Computed values

formula  theory  remark  real part of the refractive index at 633 nm
amorphous Zn62Sn38 oxide  r²SCAN with HSE06's shift  a learned potential made the glass  2.082
amorphous 42.8ZnO·41.6SnO2·15.6In2O3  r²SCAN with HSE06's shift  a learned potential made the glass  2.101